Calculated properties

Task: estimate the DFT (r2SCAN) result for Rb₂GeH₆ (Fm-3m).
Answer: density ρ 3.01 g/cm3 and cohesive energy of the solid 2.25 eV/atom

Task: estimate the r2SCAN+U result for Ag₃Fe₂O₅ (C2/m).
Answer: density ρ 6.57 g/cm3, energy relative to competing phases 30 meV per atom and total DOS at the Fermi energy 0.22 per eV per atom

Q: What does DFT (r2SCAN) give for BaSrTi2O6 (R3m)?
A: The density ρ is 5.54 g/cm3, the energy relative to competing phases is 9 meV per atom and the cohesive energy of the solid is 6.45 eV/atom.

Q: What does DFT (r2SCAN) give for NaAu₂Al₂ (I4/mmm)?
A: The density ρ is 7.56 g/cm3, the cohesive energy of the solid is 3.33 eV/atom and the total DOS at the Fermi energy is 0.36 per eV per atom.

Task: estimate the vdW-DF3-opt2 result for NaCdCl₃ (R-3m).
Answer: density ρ 3.02 g/cm3 and energy relative to competing phases 79 meV per atom

Q: What does DFT (r2SCAN) give for MnFe₂Ir₃ (P-3m1)?
A: The density ρ is 15.12 g/cm3, the energy relative to competing phases is 41 meV per atom, the cohesive energy of the solid is 5.90 eV/atom and the total DOS at the Fermi energy is 0.32 per eV per atom.

Q: What does DFT (r2SCAN) give for AuRhS₂ (R-3m)?
A: The density ρ is 7.96 g/cm3, the energy relative to competing phases is -71 meV per atom and the cohesive energy of the solid is 4.20 eV/atom.

Task: estimate the DFT-PBE result for BaAuTl₃ (I4mm).
Answer: density ρ 9.93 g/cm3, energy relative to competing phases 19 meV per atom, cohesive energy of the solid 2.52 eV/atom and total DOS at the Fermi energy 0.59 per eV per atom